First-principles data

When Zn2AuPd in No. 123 is calculated with r2SCAN, the elastic constant (C11) is 150 GPa, the elastic constant (C12) is 148 GPa, the elastic constant (C13) is 143 GPa, the elastic constant (C33) is 154 GPa, the elastic constant (C44) is 62.9 GPa and the elastic constant (C66) is 71.4 GPa.
When Al8Co2Fe in No. 71 is calculated with r2SCAN, the elastic constant (C11) is 277 GPa, the elastic constant (C12) is 66.6 GPa, the elastic constant (C13) is 101 GPa, the elastic constant (C22) is 174 GPa, the elastic constant (C23) is 101 GPa and the elastic constant (C33) is 199 GPa.